Computed values

crystal, theory, remark, result
Fm-3m KCl(100) on Fm-3m NaCl(100), r2SCAN+rVV10, -, interfacial work of separation 0.183 J/m²; shortest nearest-neighbour distance across the interface 2.85 Å; dipole potential step across the interface -0.354 eV
4H-CdBr2 (0001) [4H polytype] covered by tetragonal SrO2 (001), r2SCAN+rVV10, -, interfacial work of separation 0.30 J/m²; shortest nearest-neighbour distance across the interface 3.17 Å; dipole potential step across the interface -0.06 eV
cubic ScSb (100) covered by tetragonal WSi2 (001), r2SCAN+rVV10, -, interfacial work of separation 1.49 J/m²; shortest nearest-neighbour distance across the interface 2.65 Å; contact potential difference Φ(WSi2) − Φ(ScSb) 0.301 eV
hexagonal MnTe (0001) covered by TiSi2 (001) (Fddd), r2SCAN+rVV10, this method failed a lab check: work of separation, interfacial work of separation 1.07 J/m²
tetragonal KAlF4 (001) covered by orthorhombic TiSi (210), r2SCAN+rVV10, this method failed a lab check: work of separation, interfacial work of separation 0.21 J/m²
hexagonal MoS2 (0001) covered by trigonal Ge2Sb2Te5 (0001), r2SCAN+rVV10, -, interfacial work of separation 0.29 J/m²; shortest nearest-neighbour distance across the interface 3.55 Å; dipole potential step across the interface -0.17 eV
cubic AlAs (110) covered by m-LaVO4 (010), r2SCAN+rVV10, -, interfacial work of separation 1.27 J/m²; shortest nearest-neighbour distance across the interface 1.84 Å; dipole potential step across the interface -1.40 eV
orthorhombic NiSi (111) covered by hexagonal V2AlC (0001), r2SCAN+rVV10, -, interfacial work of separation 5.06 J/m²; shortest nearest-neighbour distance across the interface 2.37 Å; contact potential difference Φ(V2AlC) − Φ(NiSi) 0.163 eV
"CaFe2O4-type SrY2O4 (101) covered by fcc Cu (110), fit 3", r2SCAN+rVV10, this method failed a lab check: work of separation, interfacial work of separation 0.984 J/m²
cubic Y2Ti2O7 (110) covered by half-Heusler NbFeSb (110), r2SCAN+rVV10, -, interfacial work of separation 1.22 J/m²; shortest nearest-neighbour distance across the interface 1.97 Å; dipole potential step across the interface 1.02 eV
P42/mnm NiF2(101) on Pnma GeSe(100), r2SCAN+rVV10, -, interfacial work of separation 0.368 J/m²; shortest nearest-neighbour distance across the interface 2.59 Å; dipole potential step across the interface 0.276 eV
Tl(0001) on Ta-ended TaN(10−11) (tungsten carbide structure), r2SCAN+rVV10, -, interfacial work of separation 2.17 J/m²; metal–substrate work of adhesion Wa (not exceeding 2σ_metal) 0.938 J/m²; contact angle 0 degrees; interfacial distance 2.58 Å
orthorhombic Sb2Se3 (101) covered by orthorhombic CuTe (001), r2SCAN+rVV10, this method failed a lab check: work of separation, interfacial work of separation 0.22 J/m²
tetragonal CuAlS2 (101) covered by C-type Lu2Si2O7 (010), r2SCAN+rVV10, -, interfacial work of separation 1.19 J/m²; shortest nearest-neighbour distance across the interface 1.78 Å; dipole potential step across the interface -1.81 eV
orthorhombic BaPdS2 (110) covered by cubic InP (110), r2SCAN+rVV10, -, interfacial work of separation 0.556 J/m²; shortest nearest-neighbour distance across the interface 2.76 Å; dipole potential step across the interface 1.60 eV
rhombohedral As (0001) covered by TiSi2 (010) (Fddd), r2SCAN+rVV10, -, interfacial work of separation 0.976 J/m²; shortest nearest-neighbour distance across the interface 2.47 Å; contact potential difference Φ(TiSi2) − Φ(As) 0.178 eV
β-ZrMo2O8 (20-1) covered by 413 MAX phase AlTi4N3 (0001), r2SCAN+rVV10, this method failed a lab check: work of separation, interfacial work of separation 4.33 J/m²
B32 LiGa (100) covered by tetragonal Pt2Si (100), r2SCAN+rVV10, -, interfacial work of separation 2.67 J/m²; shortest nearest-neighbour distance across the interface 2.43 Å; contact potential difference Φ(Pt2Si) − Φ(LiGa) 1.62 eV
Fm-3m Ag(100) on I-4 ZnGa2Te4(100), r2SCAN+rVV10, this method failed a lab check: work of separation, interfacial work of separation 0.82 J/m²
cubic LuNiSb (110) covered by pyrite-type PdSb2 (100), r2SCAN+rVV10, this method failed a lab check: work of separation, interfacial work of separation 1.49 J/m²
cubic RbBr (110) covered by cubic ZnTe (110), r2SCAN+rVV10, -, interfacial work of separation 0.207 J/m²; shortest nearest-neighbour distance across the interface 2.45 Å; dipole potential step across the interface 1.11 eV
P63/mmc Tm(10-11) on F-43m ScPtSb(110), r2SCAN+rVV10, this method failed a lab check: work of separation, interfacial work of separation 2.51 J/m²
Pm-3m BaZrO3(110) on Pnma LaLuO3(001), r2SCAN+rVV10, -, interfacial work of separation 2.99 J/m²; shortest nearest-neighbour distance across the interface 2.11 Å; dipole potential step across the interface 0.576 eV
tetragonal TiAl3 (101) covered by α-Ga (100), r2SCAN+rVV10, -, interfacial work of separation 2.69 J/m²; shortest nearest-neighbour distance across the interface 2.63 Å; contact potential difference Φ(Ga) − Φ(TiAl3) 0.13 eV
body-centered cubic W (100) covered by trigonal IrGe4 (10-11), r2SCAN+rVV10, -, interfacial work of separation 4.15 J/m²; shortest nearest-neighbour distance across the interface 2.59 Å; contact potential difference Φ(IrGe4) − Φ(W) 0.35 eV
cubic InSb (110) covered by orthorhombic GeS (001), r2SCAN+rVV10, -, interfacial work of separation 0.31 J/m²; shortest nearest-neighbour distance across the interface 2.57 Å; dipole potential step across the interface 0.20 eV
I4/mcm Fe2B(001) on R-3c RhF3(01-12), r2SCAN+rVV10, this method failed a lab check: work of separation, interfacial work of separation 2.45 J/m²
Rh (111)/LaGaO3 (100), r2SCAN+rVV10, this method failed a lab check: a work of adhesion's change between two substrates, interfacial work of separation 1.57 J/m²; metal–substrate work of adhesion Wa (not exceeding 2σ_metal) 1.57 J/m²; contact angle 114 degrees
cubic Rb2SnCl6 (111) covered by rhombohedral Ca2PI (0001), r2SCAN+rVV10, -, interfacial work of separation 0.118 J/m²; shortest nearest-neighbour distance across the interface 3.57 Å; dipole potential step across the interface 0.0442 eV
tetragonal BaTiO3 (110) covered by rhombohedral RbIO3 (11-20), r2SCAN+rVV10, -, interfacial work of separation 0.80 J/m²; shortest nearest-neighbour distance across the interface 2.12 Å; dipole potential step across the interface -0.33 eV
orthorhombic CaSO4 (010) covered by antifluorite K2Te (111), r2SCAN+rVV10, -, interfacial work of separation 0.249 J/m²; shortest nearest-neighbour distance across the interface 2.58 Å; dipole potential step across the interface -0.572 eV
rhombohedral RbTbSe2 (10-14) covered by tetragonal Cu2HgSiTe4 (110), r2SCAN+rVV10, -, interfacial work of separation 0.41 J/m²; shortest nearest-neighbour distance across the interface 2.33 Å; dipole potential step across the interface 1.00 eV